Computed values

Calculations on holes in As2Se3 (P-3m1) with r2SCAN + spin-orbit coupling (remark: The undoped crystal's own electrons and holes change the coefficient by 10 μV/K or more up to 10¹⁸ per cm³ at 600 K and up to 10¹⁹ at 900 K, and the second set's often at heavier doping and lower temperature too. Those values, of which some even have their sign reversed, hang on the gap, and on giving electrons and holes the same relaxation time. r2SCAN usually makes a gap too narrow. HSE06 gives these bands a gap of 0.83 eV) yield a Seebeck coefficient at 600 K (doping 1e+18 per cm³) of 576 μV/K, a Seebeck coefficient at 600 K (doping 1e+19 per cm³) of 486 μV/K, a Seebeck coefficient at 600 K (doping 1e+20 per cm³) of 293 μV/K and a Seebeck coefficient at 600 K (doping 1e+21 per cm³) of 122 μV/K. Calculations on holes in SnH5C2PO3 (Cc, No. 9) with HSE06 + spin-orbit coupling yield a Seebeck coefficient at 600 K (doping 1e+18 per cm³) of 798 μV/K, a Seebeck coefficient at 600 K (doping 1e+19 per cm³) of 600 μV/K, a Seebeck coefficient at 600 K (doping 1e+20 per cm³) of 401 μV/K and a Seebeck coefficient at 600 K (doping 1e+21 per cm³) of 201 μV/K. With r2SCAN + spin-orbit coupling, we obtain for electrons in HfZrO4 (P21) a Seebeck coefficient at 600 K (doping 1e+18 per cm³) of -807 μV/K, a Seebeck coefficient at 600 K (doping 1e+19 per cm³) of -609 μV/K, a Seebeck coefficient at 600 K (doping 1e+20 per cm³) of -411 μV/K and a Seebeck coefficient at 600 K (doping 1e+21 per cm³) of -219 μV/K. With HSE06 + spin-orbit coupling, we obtain for electrons in C11H9CuIN3O (P-1) a Seebeck coefficient at 600 K (doping 1e+18 per cm³) of -700 μV/K, a Seebeck coefficient at 600 K (doping 1e+19 per cm³) of -501 μV/K, a Seebeck coefficient at 600 K (doping 1e+20 per cm³) of -303 μV/K and a Seebeck coefficient at 600 K (doping 1e+21 per cm³) of -103 μV/K. With HSE06 + spin-orbit coupling, we obtain for holes in K2LiAlH6 (R-3m, No. 166) a Seebeck coefficient at 600 K (doping 1e+18 per cm³) of 662 μV/K, a Seebeck coefficient at 600 K (doping 1e+19 per cm³) of 464 μV/K, a Seebeck coefficient at 600 K (doping 1e+20 per cm³) of 270 μV/K and a Seebeck coefficient at 600 K (doping 1e+21 per cm³) of 108 μV/K. With r2SCAN + spin-orbit coupling, we obtain for holes in LaInS3 (Pnma) (remark: The undoped crystal's own electrons and holes change the coefficient by 10 μV/K or more up to 10¹⁸ per cm³ at 900 K, and the second set's often at heavier doping and lower temperature too. Those values hang on the gap, and on giving electrons and holes the same relaxation time. r2SCAN usually makes a gap too narrow. HSE06 gives these bands a gap of 1.79 eV) a Seebeck coefficient at 600 K (doping 1e+18 per cm³) of 712 μV/K, a Seebeck coefficient at 600 K (doping 1e+19 per cm³) of 514 μV/K, a Seebeck coefficient at 600 K (doping 1e+20 per cm³) of 317 μV/K and a Seebeck coefficient at 600 K (doping 1e+21 per cm³) of 126 μV/K. With r2SCAN + spin-orbit coupling, we obtain for holes in CdSnAsP (R3m, No. 160) (remark: The undoped crystal's own electrons and holes change the coefficient by 10 μV/K or more up to 10²⁰ per cm³ at 300 K, up to 10²⁰ at 600 K and up to 10²⁰ at 900 K, and the second set's often at heavier doping and lower temperature too. Those values, of which some even have their sign reversed, hang on the overlap, and on giving electrons and holes the same relaxation time. r2SCAN can close a real gap. HSE06 gives these bands a gap of 0.05 eV) a Seebeck coefficient at 600 K (doping 1e+18 per cm³) of -35 μV/K, a Seebeck coefficient at 600 K (doping 1e+19 per cm³) of -24 μV/K, a Seebeck coefficient at 600 K (doping 1e+20 per cm³) of 69 μV/K and a Seebeck coefficient at 600 K (doping 1e+21 per cm³) of 66 μV/K. With HSE06 + spin-orbit coupling, we obtain for electrons in Sr4Cu2O7 (P21/c) a Seebeck coefficient at 600 K (doping 1e+18 per cm³) of -736 μV/K, a Seebeck coefficient at 600 K (doping 1e+19 per cm³) of -537 μV/K, a Seebeck coefficient at 600 K (doping 1e+20 per cm³) of -339 μV/K and a Seebeck coefficient at 600 K (doping 1e+21 per cm³) of -142 μV/K. With HSE06 + spin-orbit coupling, we obtain for holes in HfZr3S8 (R-3m, No. 166) a Seebeck coefficient at 600 K (doping 1e+18 per cm³) of 679 μV/K, a Seebeck coefficient at 600 K (doping 1e+19 per cm³) of 481 μV/K, a Seebeck coefficient at 600 K (doping 1e+20 per cm³) of 284 μV/K and a Seebeck coefficient at 600 K (doping 1e+21 per cm³) of 108 μV/K. Calculations on holes in Ba3HfTi2O9 (P-3m1, No. 164) with HSE06 + spin-orbit coupling yield a Seebeck coefficient at 600 K (doping 1e+18 per cm³) of 811 μV/K, a Seebeck coefficient at 600 K (doping 1e+19 per cm³) of 613 μV/K, a Seebeck coefficient at 600 K (doping 1e+20 per cm³) of 415 μV/K and a Seebeck coefficient at 600 K (doping 1e+21 per cm³) of 218 μV/K. With r2SCAN + spin-orbit coupling, we obtain for electrons in GeSb4S7 (P21/m) a Seebeck coefficient at 600 K (doping 1e+18 per cm³) of -536 μV/K, a Seebeck coefficient at 600 K (doping 1e+19 per cm³) of -339 μV/K, a Seebeck coefficient at 600 K (doping 1e+20 per cm³) of -154 μV/K and a Seebeck coefficient at 600 K (doping 1e+21 per cm³) of -50 μV/K. Calculations on electrons in CsSnSe3 (P-1, No. 2) with r2SCAN + spin-orbit coupling yield a Seebeck coefficient at 600 K (doping 1e+18 per cm³) of -562 μV/K, a Seebeck coefficient at 600 K (doping 1e+19 per cm³) of -365 μV/K, a Seebeck coefficient at 600 K (doping 1e+20 per cm³) of -184 μV/K and a Seebeck coefficient at 600 K (doping 1e+21 per cm³) of -66 μV/K. With HSE06 + spin-orbit coupling, we obtain for holes in dibismuth tritelluride (Fmm2, No. 42) a Seebeck coefficient at 600 K (doping 1e+18 per cm³) of -72 μV/K, a Seebeck coefficient at 600 K (doping 1e+19 per cm³) of 45 μV/K, a Seebeck coefficient at 600 K (doping 1e+20 per cm³) of 228 μV/K and a Seebeck coefficient at 600 K (doping 1e+21 per cm³) of 87 μV/K. With HSE06 + spin-orbit coupling, we obtain for holes in Ga8SbAs7 (F-43m, No. 216) a Seebeck coefficient at 600 K (doping 1e+18 per cm³) of 524 μV/K, a Seebeck coefficient at 600 K (doping 1e+19 per cm³) of 329 μV/K, a Seebeck coefficient at 600 K (doping 1e+20 per cm³) of 158 μV/K and a Seebeck coefficient at 600 K (doping 1e+21 per cm³) of 64 μV/K. With r2SCAN + spin-orbit coupling, we obtain for electrons in orthorhombic perovskite sodium trifluorozincate a Seebeck coefficient at 600 K (doping 1e+18 per cm³) of -494 μV/K, a Seebeck coefficient at 600 K (doping 1e+19 per cm³) of -298 μV/K and a Seebeck coefficient at 600 K (doping 1e+20 per cm³) of -124 μV/K. With r2SCAN + spin-orbit coupling, we obtain for holes in HoBi2O4Cl (P4/mmm, No. 123) a Seebeck coefficient at 600 K (doping 1e+18 per cm³) of 695 μV/K, a Seebeck coefficient at 600 K (doping 1e+19 per cm³) of 497 μV/K, a Seebeck coefficient at 600 K (doping 1e+20 per cm³) of 304 μV/K and a Seebeck coefficient at 600 K (doping 1e+21 per cm³) of 145 μV/K.